Calculated properties

Crystal & Space group & Case & Method & Result \\
\hline
Al2 Ge1 N4 Zn1 & Pmn2$_1$, no. 31 & temperature: 300 & r²SCAN & largest principal value of the r2SCAN BTE lattice thermal conductivity tensor at 300 K 74.87 W/(m·K); Tr(κ$_L$)/3 of the isotopically pure material at 300 K (BTE, r2SCAN functional) 76.00 W/(m·K); 4-phonon to total scattering rate ratio for heat-carrying modes (phonon BTE, r2SCAN, 300 K) 2.7 %; mean free path above which phonons carry half of the heat at 300 K (Boltzmann transport, r²SCAN) 601.0 nm; lattice thermal conductivity along the a axis at 300 K from the Boltzmann transport equation with r2SCAN 74.87 W/(m·K); lattice thermal conductivity along the b axis at 300 K (BTE, r2SCAN) 64.16 W/(m·K) \\
K2 Pd3 Te4 & Fddd, no. 70 & temperature: 300 & r²SCAN & largest principal value of the r2SCAN BTE lattice thermal conductivity tensor at 300 K 0.53 W/(m·K); Tr(κ$_L$)/3 of the isotopically pure material at 300 K (BTE, r2SCAN functional) 0.42 W/(m·K); 4-phonon to total scattering rate ratio for heat-carrying modes (phonon BTE, r2SCAN, 300 K) 17.0 %; mean free path above which phonons carry half of the heat at 300 K (Boltzmann transport, r²SCAN) 7.2 nm; lattice thermal conductivity along the a axis at 300 K from the Boltzmann transport equation with r2SCAN 0.50 W/(m·K); lattice thermal conductivity along the b axis at 300 K (BTE, r2SCAN) 0.53 W/(m·K) \\
wurtzite CdTe & P63mc & - & r2SCAN+rVV10 & largest principal value of the r2SCAN BTE lattice thermal conductivity tensor at 300 K 4.10 W/(m·K) \\
9R-BaSiO$_3$ & - & - & r²SCAN & largest principal value of the r2SCAN BTE lattice thermal conductivity tensor at 300 K 5.80 W/(m·K) \\
NaBiTeSe & R-3m & - & r2SCAN+rVV10 & largest principal value of the r2SCAN BTE lattice thermal conductivity tensor at 300 K 1.38 W/(m·K) \\
Ca6TiO8 & Fm-3m & - & r²SCAN & largest principal value of the r2SCAN BTE lattice thermal conductivity tensor at 300 K 7.97 W/(m·K) \\